At the DFT (r2SCAN) level, tetragonal Sc4TaIr5 (space group P4/mmm, tetragonal) shows an ε2 at 3 eV excluding the intraband (Drude) term of 9.6 and an ε2 at 5 eV excluding the intraband (Drude) term of 19.
At the DFT (r2SCAN) level, tetragonal ordered CaMg0.75Zn0.25 (space group P4/mmm, tetragonal) shows an ε2 at 0.5 eV excluding the intraband (Drude) term of 29, an ε2 at 0.75 eV excluding the intraband (Drude) term of 7.3, an ε2 at 1 eV excluding the intraband (Drude) term of 4.8, an ε2 at 1.25 eV excluding the intraband (Drude) term of 9.1, an ε2 at 1.5 eV excluding the intraband (Drude) term of 9.4 and an ε2 at 2 eV excluding the intraband (Drude) term of 9.3.
At the DFT (r2SCAN) level, trigonal NbVCAs (space group P-3m1, trigonal) shows an ε2 at 3 eV excluding the intraband (Drude) term of 14 and an ε2 at 5 eV excluding the intraband (Drude) term of 11.
According to DFT (r2SCAN), hexagonal HoIr3B2 (space group P6/mmm, hexagonal) has an ε2 at 0.5 eV excluding the intraband (Drude) term of 56, an ε2 at 0.75 eV excluding the intraband (Drude) term of 41, an ε2 at 1 eV excluding the intraband (Drude) term of 24, an ε2 at 1.25 eV excluding the intraband (Drude) term of 21, an ε2 at 1.5 eV excluding the intraband (Drude) term of 19 and an ε2 at 2 eV excluding the intraband (Drude) term of 18.
At the DFT (r2SCAN) level, Ti2NbFe (space group P4/mmm) shows an ε2 at 0.5 eV excluding the intraband (Drude) term of 59, an ε2 at 0.75 eV excluding the intraband (Drude) term of 52, an ε2 at 1 eV excluding the intraband (Drude) term of 47, an ε2 at 1.25 eV excluding the intraband (Drude) term of 45, an ε2 at 1.5 eV excluding the intraband (Drude) term of 39 and an ε2 at 2 eV excluding the intraband (Drude) term of 23.
At the DFT (r2SCAN) level, orthorhombic Pd3Pt3B2 (space group Cmcm, orthorhombic) shows an ε2 at 3 eV excluding the intraband (Drude) term of 13 and an ε2 at 5 eV excluding the intraband (Drude) term of 7.7.
At the DFT (r2SCAN) level, tetragonal Ba2Al7Sn (space group P-4m2, tetragonal) shows an ε2 at 3 eV excluding the intraband (Drude) term of 16 and an ε2 at 5 eV excluding the intraband (Drude) term of 4.2.
At the DFT (r2SCAN) level, Ba2Pd6SiSb (space group R-3m) shows an ε2 at 3 eV excluding the intraband (Drude) term of 9.7 and an ε2 at 5 eV excluding the intraband (Drude) term of 4.9.
At the DFT (r2SCAN) level, orthorhombic BaMgPd2 (space group Pmmn, orthorhombic) shows an ε2 at 0.5 eV excluding the intraband (Drude) term of 32, an ε2 at 0.75 eV excluding the intraband (Drude) term of 33, an ε2 at 1 eV excluding the intraband (Drude) term of 22, an ε2 at 1.25 eV excluding the intraband (Drude) term of 18, an ε2 at 1.5 eV excluding the intraband (Drude) term of 17 and an ε2 at 2 eV excluding the intraband (Drude) term of 10.
At the DFT (r2SCAN) level, tetragonal Ca2AuAl7 (space group P4mm, tetragonal) shows an ε2 at 3 eV excluding the intraband (Drude) term of 21 and an ε2 at 5 eV excluding the intraband (Drude) term of 4.3.
According to DFT (r2SCAN), rhombohedral LaRh2IrAl4 (space group R-3m, rhombohedral) has an ε2 at 3 eV excluding the intraband (Drude) term of 9.3 and an ε2 at 5 eV excluding the intraband (Drude) term of 6.9.
At the DFT (r2SCAN) level, Sr2RhAg3Sn4 (space group P-4m2) shows an ε2 at 3 eV excluding the intraband (Drude) term of 9.2 and an ε2 at 5 eV excluding the intraband (Drude) term of 5.5.